First-principles data

With r²SCAN with HSE06 band edges, we obtain for Bi on Pb's site in Pb5ZrTi4O15 (Cmm2) (site 4e at 0 0.2 -0.01, in the growth that favours it most) (remark: further charges may be stable) a defect formation enthalpy with the Fermi energy at midgap of -0.15 eV.
Calculations on Tm_La in LaO3Tm (Pnma) (in the growth that favours it most) with r²SCAN with HSE06 band edges (remark: further charges may be stable) yield a defect formation enthalpy with the Fermi energy at midgap of 0.92 eV.
Calculations on Cr_Cu in CuSbSr (P6_3/mmc) (in the growth that favours it most) with r²SCAN+rVV10 with HSE06 band edges yield a defect formation enthalpy with the Fermi energy at midgap of 0.74 eV.
Calculations on La_Hg in ordered Hg0.5Cd0.5O (R-3m) (in equilibrium with the phases into which the crystal would decompose) with r²SCAN with HSE06 band edges (remark: further charges may be stable) yield a defect formation enthalpy with the Fermi energy at midgap of 3.08 eV.
With r²SCAN with HSE06 band edges, we obtain for interstitial H in TaPtGa (F-43m) (in the growth that favours it most) a defect formation enthalpy with the Fermi energy at midgap of 1.53 eV.
With r²SCAN with HSE06 band edges, we obtain for Sr_Rb in 6H-F3MgRb (site 2b at 0 0 0.25, in the growth that favours it most) (remark: further charges may be stable) a defect formation enthalpy with the Fermi energy at midgap of -2.04 eV.
Calculations on F_Se in monoclinic As2Se3 (site 4e at 0.13 0.62 0.6, in the growth that favours it most) with r²SCAN+rVV10 with HSE06 band edges yield a defect formation enthalpy with the Fermi energy at midgap of 1.18 eV.
With r²SCAN with HSE06 band edges, we obtain for S_N in c-BN (in the growth that favours it most) (remark: further charges may be stable) a defect formation enthalpy with the Fermi energy at midgap of 4.40 eV.
With r²SCAN with HSE06 band edges, we obtain for N_O in BaMo4O16P2 (I-42m) (site 8i at 0.13 0.13 0.59, in the growth that favours it most) a defect formation enthalpy with the Fermi energy at midgap of 1.95 eV.
Calculations on V_O in O8P2SrZr (P-1) (site 2i at 0.31 0.9 0.58, in the growth that favours it most) with r²SCAN with HSE06 band edges (remark: further charges may be stable) yield a defect formation enthalpy with the Fermi energy at midgap of 1.18 eV.
Calculations on H_i in LiMoO4Rb (Cc) (in the growth that favours it most) with r²SCAN with HSE06 band edges yield a defect formation enthalpy with the Fermi energy at midgap of 1.00 eV.
Calculations on N_Se in ordered SrSe0.75S0.25 (R-3m) (site 6c at 0 0 0.25, in the growth that favours it most) with r²SCAN+rVV10 with HSE06 band edges yield a defect formation enthalpy with the Fermi energy at midgap of 1.51 eV.